Calculated properties

- amorphous La₂O₃, Co substitutional on La (Co_La), site-averaged: HSE (remark: this method missed its lab check; a learned potential made the glass; only 1 of 6 sites gave a value) vertical level above valence band (charge 0 to +1) -0.24 eV, vertical level below conduction band (charge 0 to +1) 4.90 eV
- perovskite CaPbO₃: r2SCAN with spin–orbit coupling (remark: The undoped crystal's own electrons and holes change the coefficient by 10 μV/K or more up to 10¹⁸ per cm³ at 900 K, and the second set's often at heavier doping and lower temperature too. Those values hang on the gap, and on giving electrons and holes the same relaxation time. r2SCAN usually makes a gap too narrow. HSE06 gives these bands a gap of 1.70 eV) undoped Seebeck coefficient (a, 900 K) -492 μV/K, undoped Seebeck coefficient (b, 900 K) -370 μV/K, undoped Seebeck coefficient (c, 900 K) -540 μV/K
- HfZrO₄ (Pc), Si–W complex (Si_Hf–W_Hf), compositionally ordered alloy: PBE0 (remark: some electrons of Si_Hf–W_Hf(-3) may be the host's own; some electrons of Si_Hf(-2) may be the host's own) binding energy (positive if they attract) (Si_Hf(-2) + W_Hf(-1) → Si_Hf–W_Hf(-3)) 0.20 eV
- Fe₄O₃F₅ (Cmcm), calculated at 600 K: r2SCAN+U lattice thermal conductivity (a) 3.0 W/(m K), lattice thermal conductivity (b) 4.2 W/(m K), lattice thermal conductivity (c) 3.7 W/(m K)
- cubic ScPt₃(111)/trigonal SrMg₂N₂(0001) stack: r2SCAN+rVV10 with HSE06 band edges (remark: this method failed a lab check: a barrier's change between two metals on one substrate) electron barrier 1.90 eV, hole barrier 1.05 eV
- RbAgSO₄ (P31c): HSE calculated least direct gap 4.95 eV, calculated band gap with spin-orbit coupling 4.51 eV
- Cu₂HfTe₃ (C2/m), Te vacancy (V_Te), site multiplicity 4, Wyckoff letter i, coordinates 0.42, 0, 0.64: r2SCAN with HSE06 band edges transition level above valence band (+2/0) 0.28 eV, transition level below conduction band (+2/0) 0.26 eV
- ZrSn2S4Se2 (Cm), +1.5% biaxial strain in the (010) plane, other dimensions held: PET-OMat-S+D3(BJ) (machine-learned potential) lowest optical phonon at the zone centre (negative if imaginary) 40.30 cm⁻¹